First-principles data

[PET-OMAD-S (machine-learned potential)] Sr3Sb2O8 in #166: unit cell volume (hexagonal axes, Z = 3) = 608.8 Å³
[r2SCAN+rVV10] Co3Ni in #187: unit cell volume = 42.03 Å³, number of formula units Z = 1, volume per atom = 10.51 Å³
[HSE06] post-aragonite SrCO3 in Pmmn: unit cell volume (Z = 2) = 118.9 Å³, volume per atom = 11.89 Å³
[r2SCAN] Y2Sc3 in #139: unit cell volume = 287.0 Å³, number of atoms in the cell = 10
[r2SCAN] LaNi2GeAs in #107: unit cell volume = 172.2 Å³, number of atoms in the cell = 10
[r2SCAN] LuB3 in #38: unit cell volume (Z = 16) = 664.3 Å³
[r2SCAN] Th2C2Sb in #12: unit cell volume = 220.2 Å³, number of atoms in the cell = 10
[r2SCAN+rVV10] In4SnBi2Te in #99: unit cell volume = 237.9 Å³, number of formula units Z = 1, volume per atom = 29.74 Å³
[BEEF-vdW] ZrTaNi2Ge4 in P4mm: unit cell volume (8 atoms) = 126.4 Å³, volume per atom = 15.81 Å³
[PBE] Cu2ZnPbO4 in #164 (remark: doubtful): unit cell volume = 120.0 Å³, number of atoms in the cell = 8
[r2SCAN] RbErHgTe3 in #63: unit cell volume (Z = 4) = 858.5 Å³
[HSE06] Y3O4Br in Cmcm: unit cell volume (Z = 4) = 550.7 Å³, volume per atom = 17.21 Å³
[MACE-MPA-0 (machine-learned potential)] Ga3Al2P5 in #44: unit cell volume = 416.8 Å³, number of formula units Z = 2, volume per atom = 20.84 Å³
[HSE06] KNbO3 in P4mm: unit cell volume = 64.85 Å³, number of formula units Z = 1
[HSE06] Ga2SbS4 in #87: unit cell volume (14 atoms) = 340.2 Å³
[r2SCAN] SrAg4Sn in #216: unit cell volume (24 atoms) = 515.5 Å³, volume per atom = 21.48 Å³
[r2SCAN+rVV10] MgGa2SnAs4 in I-4: unit cell volume (16 atoms) = 396.6 Å³, volume per atom = 24.79 Å³
[PBEsol] Sc3Hf2ZrRu3Ir3 in Imm2: unit cell volume = 394.7 Å³, number of formula units Z = 2
[PBEsol] BaCa2P2 in #164 (remark: doubtful: it relaxed to a cell whose proportions differ from the given one's by over 8%): unit cell volume = 149.2 Å³, number of atoms in the cell = 5
[vdW-DF2] LaGa2 in #191: unit cell volume (3 atoms) = 79.06 Å³, volume per atom = 26.35 Å³
[HSE06] RbCN in #59: unit cell volume (6 atoms) = 161.1 Å³
[r2SCAN+rVV10] LuCuSe2 in P3m1: unit cell volume (Z = 1) = 87.56 Å³
[r2SCAN] CoNiAl2 in #26: unit cell volume = 94.67 Å³, number of atoms in the cell = 8, volume per atom = 11.83 Å³
[AM05] La2OSe2 in Ibam: unit cell volume = 473.2 Å³, number of atoms in the cell = 20
[r2SCAN] LiCa4GaAs4 in P21: unit cell volume = 482.0 Å³, number of formula units Z = 2
[PBEsol] rhombohedral BaTiO3: unit cell volume (hexagonal axes, 15 atoms) = 195.4 Å³
[r2SCAN+D3(BJ)] AsSeBr in P21/m: unit cell volume (Z = 2) = 159.9 Å³
[PET-OMat-S (machine-learned potential)] Ba4ZrSnO8 in #65: unit cell volume = 481.5 Å³, number of formula units Z = 2, volume per atom = 17.20 Å³
[PBE] W2TaN3 in #187: unit cell volume = 62.54 Å³, number of formula units Z = 1
[PBE] CoCu in P-3m1: unit cell volume (4 atoms) = 45.72 Å³
[PBE] In4P3Sb in #38: unit cell volume = 461.4 Å³, number of atoms in the cell = 16
[r2SCAN] palmierite-type Ba3Nb2O8 in #166: unit cell volume (hexagonal axes, Z = 3) = 679.8 Å³